crystal; symmetry; functional; remark; result
MgCrTi(PO₄)₃; R3c; r²SCAN+U; -; "cell volume V (hexagonal axes) 1285 Å³; number of atoms in the cell 108; volume per atom 11.90 Å³"
BaPb₃F₈; Pm3̄m; HSE06; -; cell volume V (12 atoms) 217.6 Å³
HfGeN2; P4/mmm; r²SCAN+rVV10; -; "cell volume V 46.64 Å³; number of formula units Z 1; volume per atom 11.66 Å³"
BaRhCu₂; R3m; LDA; -; "cell volume V (hexagonal axes) 247.6 Å³; number of formula units Z 3"
titanium(III) fluoride (TiF₃); Pm3̄m; PET-OMat-S (machine-learned potential); -; "cell volume V (4 atoms) 61.73 Å³; volume per atom 15.43 Å³"
iron disilicide (FeSi₂); I4/mcm; PBEsol; not the ground state; cell volume V (12 atoms) 144.1 Å³
monoclinic indium monoselenide; C2/m; PET-OMat-S+D3(BJ) (machine-learned potential); doubtful: it relaxed to a cell whose proportions differ from the given one's by over 8%; "cell volume V 202.1 Å³; number of atoms in the cell 8"
CoNiZn₂; P4/mmm; OFR2; -; "cell volume V 45.37 Å³; number of atoms in the cell 4"
Sr₂Au₅Ge; I4mm; r²SCAN; -; cell volume V (16 atoms) 406.9 Å³
Cs₂Au; Cmcm; r²SCAN; -; cell volume V (12 atoms) 836.6 Å³
HfS2; I41/amd; r²SCAN+rVV10; -; "cell volume V 276.4 Å³; number of formula units Z 4"
RbSrPt₄; Cmmm; r²SCAN; -; "cell volume V 272.4 Å³; number of formula units Z 2; volume per atom 22.70 Å³"